Task: estimate the r2SCAN+U result for GaMoO₆W (Pc).
Answer: Pugh ratio (K/G) 2.22, longitudinal acoustic velocity 7.16 km s⁻¹, v_t 3.80 km s⁻¹, Debye-averaged speed of sound 4.24 km s⁻¹, T_Debye 569 K and minimum phonon thermal conductivity 1.7 W m-1 K-1

Task: estimate the r2SCAN meta-GGA result for GaLaNiZn₂ (Imm2) (remark: metallic, and in good metals electrons carry most of the heat).
Answer: Pugh ratio (K/G) 5.07, longitudinal acoustic velocity 3.90 km s⁻¹, v_t 1.54 km s⁻¹, Debye-averaged speed of sound 1.75 km s⁻¹, T_Debye 197 K and minimum phonon thermal conductivity 0.56 W m-1 K-1

Q: What does r2SCAN meta-GGA give for Y2Cu2Si3 (Cmcm) (remark: metallic, and in good metals electrons carry most of the heat)?
A: The Pugh ratio (K/G) is 1.41, the longitudinal acoustic velocity is 6.38 km s⁻¹, the v_t is 3.85 km s⁻¹, the Debye-averaged speed of sound is 4.26 km s⁻¹, the T_Debye is 491 K and the minimum phonon thermal conductivity is 1.2 W m-1 K-1.

Q: What does r2SCAN meta-GGA give for MgZr₄ (I4/m) (remark: metallic, and in good metals electrons carry most of the heat)?
A: The Pugh ratio (K/G) is 2.22, the longitudinal acoustic velocity is 4.76 km s⁻¹, the v_t is 2.53 km s⁻¹, the Debye-averaged speed of sound is 2.82 km s⁻¹, the T_Debye is 296 K and the minimum phonon thermal conductivity is 0.68 W m-1 K-1.

Task: estimate the r2SCAN meta-GGA result for AgPd₃Zr₈ (P4/mmm) (remark: metallic, and in good metals electrons carry most of the heat).
Answer: Pugh ratio (K/G) 2.55, longitudinal acoustic velocity 4.89 km s⁻¹, v_t 2.48 km s⁻¹, Debye-averaged speed of sound 2.78 km s⁻¹, T_Debye 304 K and minimum phonon thermal conductivity 0.74 W m-1 K-1

Q: What does r2SCAN meta-GGA give for Ag₄InSn₃Sr₂ (P4̄m2) (remark: metallic, and in good metals electrons carry most of the heat)?
A: The Pugh ratio (K/G) is 2.95, the longitudinal acoustic velocity is 3.42 km s⁻¹, the v_t is 1.65 km s⁻¹, the Debye-averaged speed of sound is 1.86 km s⁻¹, the T_Debye is 188 K and the minimum phonon thermal conductivity is 0.43 W m-1 K-1.

Q: What does r2SCAN+U give for Sr2FeCrO6 (P1)?
A: The Pugh ratio (K/G) is 2.05, the longitudinal acoustic velocity is 6.60 km s⁻¹, the v_t is 3.59 km s⁻¹, the Debye-averaged speed of sound is 4.00 km s⁻¹, the T_Debye is 527 K and the minimum phonon thermal conductivity is 1.5 W m-1 K-1.

Task: estimate the r2SCAN meta-GGA result for CF₂N₂Sr₂ (P3̄m1).
Answer: Pugh ratio (K/G) 4.87, longitudinal acoustic velocity 4.89 km s⁻¹, v_t 1.96 km s⁻¹, Debye-averaged speed of sound 2.22 km s⁻¹, T_Debye 258 K and minimum phonon thermal conductivity 0.75 W m-1 K-1

Q: What does r2SCAN+rVV10 give for AlBiSe₂ (R3̄m) (remark: metallic, and in good metals electrons carry most of the heat)?
A: The Pugh ratio (K/G) is 2.96, the longitudinal acoustic velocity is 3.82 km s⁻¹, the v_t is 1.84 km s⁻¹, the Debye-averaged speed of sound is 2.07 km s⁻¹, the T_Debye is 212 K and the minimum phonon thermal conductivity is 0.49 W m-1 K-1.

Q: What does r2SCAN meta-GGA give for 24R-SiC (R3m)?
A: The Pugh ratio (K/G) is 1.12, the longitudinal acoustic velocity is 12.4 km s⁻¹, the v_t is 7.93 km s⁻¹, the Debye-averaged speed of sound is 8.72 km s⁻¹, the T_Debye is 1192 K and the minimum phonon thermal conductivity is 3.3 W m-1 K-1.
When SiC (phase not stated) is measured, the longitudinal speed of sound is 11.94 km/s (ceramic, sintered, 3.16 g/cm3), the transverse speed of sound is 7600 m/s (ceramic, 1.8% porosity) and the Debye temperature is 1200 K (298 K).

Task: estimate the r2SCAN+rVV10 result for BaSn₃Te₄ (Cmmm).
Answer: Pugh ratio (K/G) 1.85, longitudinal acoustic velocity 3.46 km s⁻¹, v_t 1.94 km s⁻¹, Debye-averaged speed of sound 2.15 km s⁻¹, T_Debye 197 K and minimum phonon thermal conductivity 0.38 W m-1 K-1

Q: What does r2SCAN+rVV10 give for As₂PSn₂Sr₂ (C2/m) (remark: metallic, and in good metals electrons carry most of the heat)?
A: The Pugh ratio (K/G) is 2.22, the longitudinal acoustic velocity is 3.89 km s⁻¹, the v_t is 2.07 km s⁻¹, the Debye-averaged speed of sound is 2.31 km s⁻¹, the T_Debye is 224 K and the minimum phonon thermal conductivity is 0.47 W m-1 K-1.

Q: What does r2SCAN meta-GGA give for Ge₄La₂Pd₃Ru (P4̄m2) (remark: metallic, and in good metals electrons carry most of the heat)?
A: The Pugh ratio (K/G) is 2.43, the longitudinal acoustic velocity is 4.76 km s⁻¹, the v_t is 2.45 km s⁻¹, the Debye-averaged speed of sound is 2.75 km s⁻¹, the T_Debye is 306 K and the minimum phonon thermal conductivity is 0.75 W m-1 K-1.

Task: estimate the r2SCAN+rVV10 result for C₁₄H₈ClCuN₅O₄ (Cc).
Answer: Pugh ratio (K/G) 3.52, longitudinal acoustic velocity 3.47 km s⁻¹, v_t 1.58 km s⁻¹, Debye-averaged speed of sound 1.78 km s⁻¹, T_Debye 240 K and minimum phonon thermal conductivity 0.76 W m-1 K-1

Task: estimate the r2SCAN meta-GGA result for CuZn2IrO6 (P21/c).
Answer: Pugh ratio (K/G) 2.48, longitudinal acoustic velocity 5.53 km s⁻¹, v_t 2.83 km s⁻¹, Debye-averaged speed of sound 3.17 km s⁻¹, T_Debye 432 K and minimum phonon thermal conductivity 1.3 W m-1 K-1

Task: estimate the r2SCAN meta-GGA result for FeIr₃Y₂ (R3̄m) (remark: metallic, and in good metals electrons carry most of the heat).
Answer: Pugh ratio (K/G) 2.42, longitudinal acoustic velocity 4.64 km s⁻¹, v_t 2.40 km s⁻¹, Debye-averaged speed of sound 2.68 km s⁻¹, T_Debye 308 K and minimum phonon thermal conductivity 0.78 W m-1 K-1

Q: What does r2SCAN+rVV10 give for spinel CdDy₂S₄?
A: The Pugh ratio (K/G) is 3.05, the longitudinal acoustic velocity is 4.38 km s⁻¹, the v_t is 2.09 km s⁻¹, the Debye-averaged speed of sound is 2.35 km s⁻¹, the T_Debye is 240 K and the minimum phonon thermal conductivity is 0.56 W m-1 K-1.

Task: estimate the r2SCAN+rVV10 result for Bi₅La₃Mg (P6₃/mcm) (remark: metallic, and in good metals electrons carry most of the heat).
Answer: Pugh ratio (K/G) 3.49, longitudinal acoustic velocity 2.92 km s⁻¹, v_t 1.33 km s⁻¹, Debye-averaged speed of sound 1.50 km s⁻¹, T_Debye 143 K and minimum phonon thermal conductivity 0.32 W m-1 K-1

Q: What does r2SCAN meta-GGA give for ordered Hf₀.₅Ti₁.₅Mn (P4/mmm) (remark: metallic, and in good metals electrons carry most of the heat)?
A: The Pugh ratio (K/G) is 1.92, the longitudinal acoustic velocity is 4.18 km s⁻¹, the v_t is 2.32 km s⁻¹, the Debye-averaged speed of sound is 2.58 km s⁻¹, the T_Debye is 303 K and the minimum phonon thermal conductivity is 0.76 W m-1 K-1.

Q: What does r2SCAN meta-GGA give for YMgPdAu (F-43m) (remark: metallic, and in good metals electrons carry most of the heat)?
A: The Pugh ratio (K/G) is 5.79, the longitudinal acoustic velocity is 3.62 km s⁻¹, the v_t is 1.36 km s⁻¹, the Debye-averaged speed of sound is 1.54 km s⁻¹, the T_Debye is 170 K and the minimum phonon thermal conductivity is 0.48 W m-1 K-1.

Task: estimate the r2SCAN meta-GGA result for cubic BaO₃Pb (Pm3̄m).
Answer: Pugh ratio (K/G) 1.69, longitudinal acoustic velocity 5.12 km s⁻¹, v_t 2.95 km s⁻¹, Debye-averaged speed of sound 3.27 km s⁻¹, T_Debye 388 K and minimum phonon thermal conductivity 0.97 W m-1 K-1
As measured, BaO3Pb (phase not stated) has a Debye temperature of 166 K (oxygen-deficient, n-type).

Q: What does r2SCAN meta-GGA give for Zr4Ru5Al (P4/mmm) (remark: metallic, and in good metals electrons carry most of the heat)?
A: The Pugh ratio (K/G) is 2.11, the longitudinal acoustic velocity is 5.95 km s⁻¹, the v_t is 3.21 km s⁻¹, the Debye-averaged speed of sound is 3.58 km s⁻¹, the T_Debye is 418 K and the minimum phonon thermal conductivity is 1.1 W m-1 K-1.

Task: estimate the r2SCAN meta-GGA result for CaY2Ir2 (P4/mbm) (remark: metallic, and in good metals electrons carry most of the heat).
Answer: Pugh ratio (K/G) 3.19, longitudinal acoustic velocity 3.88 km s⁻¹, v_t 1.82 km s⁻¹, Debye-averaged speed of sound 2.05 km s⁻¹, T_Debye 216 K and minimum phonon thermal conductivity 0.52 W m-1 K-1

Q: What does r2SCAN+rVV10 give for La6GaSb2 (P-62m) (remark: metallic, and in good metals electrons carry most of the heat)?
A: The Pugh ratio (K/G) is 1.94, the longitudinal acoustic velocity is 3.59 km s⁻¹, the v_t is 1.98 km s⁻¹, the Debye-averaged speed of sound is 2.21 km s⁻¹, the T_Debye is 205 K and the minimum phonon thermal conductivity is 0.41 W m-1 K-1.